Calculated properties

We ran r²SCAN on Zr3Ir2PtGa3 (space group P-62m) and found that its net magnetic moment μ is 0.00 μ_B/atom. We ran r2SCAN+rVV10 on Mg(SeCN)2 (space group C2/m) and found that its net magnetic moment μ is 0.00 μ_B/atom. When RbMnCrS2 (space group I-4m2) is calculated with r²SCAN, the net magnetic moment μ is 0.00 μ_B/atom. When RbCoO2 (space group Ama2) is calculated with r2SCAN+U, the net magnetic moment μ is 0.00 μ_B/atom. We ran r²SCAN on Sn8P7S (space group Fm-3m) and found that its net magnetic moment μ is 0.00 μ_B/atom. We ran r²SCAN on ScNbB4 (space group P6/mmm) and found that its net magnetic moment μ is 0.00 μ_B/atom. We ran r²SCAN on TaPdAl (space group P-62c) and found that its net magnetic moment μ is 0.00 μ_B/atom. When Rb2V2OS2 (space group I4/mmm) is calculated with r²SCAN, the net magnetic moment μ is 0.00 μ_B/atom.